Calculated properties

r2SCAN gives Cu6TaVSe8 (P-4m2, no. 115) an electron Frohlich coupling of 0.175, an electron polaron binding of 4.6 meV, an electron polaron mass of 1.5 m_e, a hole Frohlich coupling of 0.124, a hole polaron binding of 3.3 meV and a hole polaron mass of 0.76 m_e.
r2SCAN gives Ag12ZnAl6 (R-3, no. 148) a mean Bader basin volume (Ag) of 18.7 Å³, a mean Bader basin volume (Zn) of 13.9 Å³ and a mean Bader basin volume (Al) of 12.3 Å³.